Simulation summary

DFT (LDA) run on AsGaIn₃P₃ in R3m finished: conventional cell volume (hexagonal axes, 24 atoms) = 581.9 Å³, volume per atom = 24.25 Å³
DFT (r2SCAN) run on MgSe₄Sn₂Zn in P4̄2m finished: conventional cell volume = 244.7 Å³, number of atoms in the cell = 8
r2SCAN+rVV10 run on Al₆SnZr in Amm2 finished: unit cell volume (Z = 2) = 286.2 Å³
DFT (PBEsol) run on Ge₂HfNi in Pmn2₁ finished: unit cell volume (8 atoms) = 125.0 Å³
DFT (r2SCAN) run on ScZrCoAl3 in P-3m1 finished: cell volume = 199.0 Å³, number of formula units Z = 2
PBEsol+U run on BaBiO₆P in P312 finished: volume of the unit cell (9 atoms) = 130.7 Å³
DFT (PBE) run on Hf₂Nd₂O₇ pyrochlore finished: volume of the conventional unit cell (88 atoms) = 1225 Å³
MACE-MPA-0 (machine-learned potential) run on AlInMgO₆Pb in R3 finished: cell volume V (hexagonal axes) = 351.1 Å³, number of formula units Z = 3, volume per atom = 11.70 Å³
SCAN run on CdHg₃O₆Sr₂ in P6₃/mcm finished: cell volume V = 448.1 Å³, number of formula units Z = 2
SevenNet-0 (machine-learned potential) run on BaCdAsF in P4/nmm finished: unit-cell volume = 193.9 Å³, number of formula units Z = 2, volume per atom = 24.24 Å³
DFT (PBEsol) run on Al₄CoIr₂Ni in P4/mmm finished: cell volume V (Z = 1) = 99.80 Å³, volume per atom = 12.47 Å³
DFT (r2SCAN) run on KRbSn₂ in C2/c finished: conventional cell volume = 1351 Å³, number of formula units Z = 8, volume per atom = 42.22 Å³
DFT (r2SCAN) run on CdSe₂TeZn₂ in P3m1 finished: conventional cell volume = 159.6 Å³, number of formula units Z = 1, volume per atom = 26.60 Å³
HISS+SOC run on AgAuTi₄ in Cmmm finished: unit cell volume (Z = 2) = 201.5 Å³
r2SCAN+rVV10 run on BrI₂K₃ in Immm finished: unit cell volume = 483.5 Å³, number of formula units Z = 2
BEEF-vdW run on orpiment (As2S3) in P21/c (remark: doubtful: it relaxed to a cell whose proportions differ from the given one's by over 8%) finished: conventional cell volume = 559.0 Å³, number of formula units Z = 4, volume per atom = 27.95 Å³